DFT results

DFT-r2SCAN gives ScAgSi (F-43m) a unit cell volume of 239.2 Å³ and a number of atoms in the cell of 12.
r2SCAN+rVV10 predicts that GeSeS (R-3m) has a cell volume V (hexagonal axes, 18 atoms) of 390.1 Å³.
DFT-PBE gives AuNiSn2 (P3m1) a cell volume V of 244.1 Å³ and a number of formula units Z of 3.
PET-OMAD-S (machine-learned potential) gives CaTlInBr2Cl2 (Cm) a unit-cell volume of 435.6 Å³ and a number of atoms in the cell of 14.
HSEsol gives Cd4STe3 (R3m) a unit cell volume (hexagonal axes) of 755.3 Å³, a number of atoms in the cell of 24 and a volume per atom of 31.47 Å³.
DFT-PBEsol predicts that HfZr2O (Cmmm) has a volume of the conventional unit cell (Z = 2) of 136.1 Å³.
PBE+U predicts that Cr2VO5 (P-1) has a conventional cell volume (16 atoms) of 165.4 Å³ and a volume per atom of 10.34 Å³.
DFT-r2SCAN predicts that Hf2Ge (I4/mcm) has a unit-cell volume of 229.1 Å³ and a number of formula units Z of 4.
DFT-PBEsol predicts that Ba2AuO2Br (R-3m) has a unit cell volume (hexagonal axes, Z = 3) of 471.6 Å³.
DFT-PBE gives LaNiGa (P2_1/c) a volume of the conventional unit cell (Z = 4) of 251.0 Å³ and a volume per atom of 20.92 Å³.
DFT-PBEsol gives W3Mo (P4/mmm) a cell volume V of 62.53 Å³ and a number of atoms in the cell of 4.
WC predicts that MgHg2ZnSe4 (R3m) has a unit-cell volume (hexagonal axes) of 634.3 Å³ and a number of formula units Z of 3.